crystal	space group	method	remark	result
Sn<sub>2</sub>BaO<sub>3</sub>	#15	HSE06 + spin-orbit coupling	-	undoped electrical conductivity over relaxation time along the best-conducting direction at 900 K 0.00036 ×10¹⁸ per Ω m s; undoped electrical conductivity over relaxation time along the second principal axis at 900 K 0.00032 ×10¹⁸ per Ω m s; undoped σ/τ along the least conducting axis at 900 K 0.00025 ×10¹⁸ per Ω m s
Cu2CdSiS4	Pmn21	r²SCAN + spin-orbit coupling	-	a-axis electrical conductivity per relaxation time σ/τ of the undoped material at 900 K 0.0013 ×10¹⁸ per Ω m s; intrinsic b-axis conductivity per unit relaxation time (σ<sub>b</sub>/τ) at T = 900 K 0.00071 ×10¹⁸ per Ω m s; undoped conductivity σ along lattice vector c divided by scattering time τ at 900 K 0.00097 ×10¹⁸ per Ω m s
SrP<sub>3</sub>	#12	r²SCAN + spin-orbit coupling	The undoped crystal's own electrons and holes change the coefficient by 10 μV/K or more up to 10¹⁹ per cm³ at 300 K, up to 10²⁰ at 600 K and up to 10²⁰ at 900 K, and the second set's often at heavier doping and lower temperature too. Those values hang on the gap, and on giving electrons and holes the same relaxation time. r2SCAN can close a real gap. HSE06 gives these bands a gap of 0.31 eV	σ/τ (undoped, 300 K) 0.94 ×10¹⁸ per Ω m s; σ/τ (undoped, 600 K) 2.3 ×10¹⁸ per Ω m s; σ/τ (undoped, 900 K) 4.5 ×10¹⁸ per Ω m s
cubic antiperovskite Ca<sub>3</sub>AsN	-	r²SCAN + spin-orbit coupling	The undoped crystal's own electrons and holes change the coefficient by 10 μV/K or more up to 10¹⁸ per cm³ at 900 K, and the second set's often at heavier doping and lower temperature too. Those values hang on the gap, and on giving electrons and holes the same relaxation time. r2SCAN usually makes a gap too narrow. HSE06 gives these bands a gap of 1.44 eV	σ/τ (undoped, 600 K) 0.00020 ×10¹⁸ per Ω m s; σ/τ (undoped, 900 K) 0.011 ×10¹⁸ per Ω m s